According to r2SCAN, CuAlF6 in R-3 (at 300 K) has an intragrain lattice thermal conductivity along a for a grain size of 100 nm of 9.7 W/mK, a grain-interior phonon thermal conductivity parallel to b at 100 nm grain size of 9.7 W/mK and a κ_L along c in a single 100 nm grain of 13 W/mK. According to r2SCAN+rVV10, Ba₂InTiS₅ in #36 (absolute temperature 300 K) has an intragrain lattice thermal conductivity along a for a grain size of 100 nm of 1.8 W/mK, a grain-interior phonon thermal conductivity parallel to b at 100 nm grain size of 0.74 W/mK and a κ_L along c in a single 100 nm grain of 0.94 W/mK. According to r2SCAN, Ga₅As₃S₃ in #25 (absolute temperature 300 K) has an intragrain lattice thermal conductivity along a for a grain size of 100 nm of 10 W/mK, a grain-interior phonon thermal conductivity parallel to b at 100 nm grain size of 3.3 W/mK and a κ_L along c in a single 100 nm grain of 4.8 W/mK. According to r2SCAN, PbSb2O6-type strontium metaantimonate in #162 (absolute temperature 300 K) has an intragrain lattice thermal conductivity along a for a grain size of 100 nm of 8.7 W/mK, a grain-interior phonon thermal conductivity parallel to b at 100 nm grain size of 8.7 W/mK and a κ_L along c in a single 100 nm grain of 3.3 W/mK.